Formula; Symmetry; Method; Result
Zr2BeN3F; P21, monoclinic; DFT-r2SCAN; conventional cell volume (14 atoms) 160.3 Å³
Ba3InGa; C2/m; DFT-r2SCAN; "cell volume V 862.2 Å³; number of atoms in the cell 20; volume per atom 43.11 Å³"
BiMg6SbN; F-43m, cubic; DFT-r2SCAN; "volume of the conventional unit cell 713.6 Å³; number of atoms in the cell 36; volume per atom 19.82 Å³"
InZnAu4Hf2; P4/mmm, tetragonal; DFT-r2SCAN; "unit cell volume 146.2 Å³; number of formula units Z 1"
InB3P2Sb2; R3m, rhombohedral; DFT-PBE; unit cell volume (hexagonal axes, 24 atoms) 443.4 Å³
w-BN; -; DFT-r2SCAN; volume of the unit cell (4 atoms) 23.58 Å³
InMgCl3; P63/mmc, hexagonal; r2SCAN+rVV10; "volume of the unit cell 248.6 Å³; number of atoms in the cell 10; volume per atom 24.86 Å³"
SrB4O6F2; P-1; DFT-r2SCAN; "conventional cell volume 318.0 Å³; number of atoms in the cell 26"
Pb2ZrNbO6; Pmm2; DFT-PBEsol; "volume of the unit cell (Z = 1) 138.7 Å³; volume per atom 13.87 Å³"
Sn3Pt2; R-3c, rhombohedral; DFT-r2SCAN; unit cell volume (hexagonal axes, Z = 6) 689.6 Å³
B2 PdTi; Pm-3m; EAM (force field); "unit-cell volume 33.53 Å³; number of atoms in the cell 2; volume per atom 16.76 Å³"
Mn6HgO13; R-3, rhombohedral; r2SCAN+U; "volume of the unit cell (hexagonal axes) 1505 Å³; number of formula units Z 6; volume per atom 12.54 Å³"
Zn4SSe3; I-42m, tetragonal; DFT-r2SCAN; "unit cell volume 350.3 Å³; number of formula units Z 2"
CuPd6Fe2; Fmmm, orthorhombic; DFT-r2SCAN; "cell volume V (36 atoms) 507.9 Å³; volume per atom 14.11 Å³"
Cu2PtCo; C2/m, monoclinic; SevenNet-0 (machine-learned potential); "unit cell volume 104.9 Å³; number of formula units Z 2; volume per atom 13.11 Å³"
Hf2ThN4; Pnma, orthorhombic; DFT-r2SCAN; "unit-cell volume 369.9 Å³; number of formula units Z 4"
ZrTi3O8; Cm; DFT-r2SCAN; "unit cell volume 304.5 Å³; number of atoms in the cell 24"
O3-ScNaO2; -; r2SCAN+rVV10; "cell volume V (hexagonal axes) 138.5 Å³; number of atoms in the cell 12"
Cu2HPSe4; P1, triclinic; DFT-PBEsol; cell volume (Z = 1) 152.4 Å³
RbYO2; R-3m; DFT-PBE; "unit-cell volume (hexagonal axes, 12 atoms) 209.5 Å³; volume per atom 17.46 Å³"
NbPt3; Pmmn; DFT-r2SCAN; "cell volume 125.1 Å³; number of atoms in the cell 8; volume per atom 15.64 Å³"
Ag6BaGe2; P4/mmm, tetragonal; DFT-r2SCAN; unit cell volume (Z = 1) 185.0 Å³
NaCl-type SnSe; -; r2SCAN+rVV10; volume of the unit cell (Z = 4) 214.2 Å³
Sr2PN3; Cmcm, orthorhombic; DFT-r2SCAN; "unit cell volume (24 atoms) 362.6 Å³; volume per atom 15.11 Å³"